Computed values

When Al8Cu3Ir (P422) is calculated with DFT (LDA), the cell volume (12 atoms) is 173.2 Å³.
When CoAuSi2 (Pmn21) is calculated with DFT-PBE, the unit cell volume is 114.4 Å³ and the number of atoms in the cell is 8.
When Mg5Ti2Nb2C3O6 (P-3m1) is calculated with DFT (r2SCAN), the volume of the conventional unit cell is 180.2 Å³, the number of formula units Z is 1 and the volume per atom is 10.01 Å³.
We ran DFT (r2SCAN) on TaPd2Cu (Pmmn) and found that its unit cell volume (Z = 2) is 116.4 Å³.
When NaMgAs (P4/nmm) is calculated with DFT-PBEsol, the unit cell volume (6 atoms) is 136.6 Å³.
We ran rVV10 on HgSe (Pnma) and found that its unit-cell volume (Z = 4) is 231.1 Å³.
We ran DFT-PBEsol on W2IrRh (P4/mmm) and found that its unit cell volume (4 atoms) is 58.34 Å³ and its volume per atom is 14.59 Å³.
When C15 HfZn2 (Fd-3m) is calculated with r2SCAN+SOC, the unit cell volume (Z = 8) is 385.6 Å³.
We ran SCAN on MoFeP2 (P-3m1) and found that its volume of the unit cell (Z = 1) is 52.00 Å³ and its volume per atom is 13.00 Å³.
When MoW3 (Fm-3m) is calculated with RPBE, the unit cell volume is 257.4 Å³, the number of formula units Z is 4 and the volume per atom is 16.08 Å³.
When MoAu4 (R-3m) is calculated with DFT (r2SCAN), the unit cell volume (hexagonal axes, 15 atoms) is 256.0 Å³.
When Sc5AlN6 (Cmmm) is calculated with r2SCAN+D3(BJ)-ATM, the cell volume V (24 atoms) is 260.7 Å³ and the volume per atom is 10.86 Å³.
We ran DFT (r2SCAN) on Sr2GeNbO6 (Fm-3m) and found that its unit cell volume (Z = 4) is 486.8 Å³ and its volume per atom is 12.17 Å³.
We ran DFT-PBE on Pb2HfNbO6 (P4/mmm) and found that its unit cell volume (Z = 1) is 139.8 Å³.
We ran SevenNet-0 (machine-learned potential) on ordered Ge2.5Sn0.5N4 (F-43m) and found that its conventional cell volume (56 atoms) is 610.1 Å³.
When Tl3SbS3 (R3m) is calculated with r2SCAN+rVV10, the unit cell volume (hexagonal axes, Z = 3) is 586.1 Å³ and the volume per atom is 27.91 Å³.